Calculated properties

Q: What does PET-OMat-S (machine-learned potential) give for hexagonal Fe$_2$Mo (P6$_3$/mmc)?
A: The volume of the unit cell (12 atoms) is 145.9 Å³.

Task: estimate the LDA result for Heusler TiCo$_2$Al (Fm$\bar{3}$m) (remark: doubtful).
Answer: unit cell volume 185.6 Å³ and number of formula units Z 4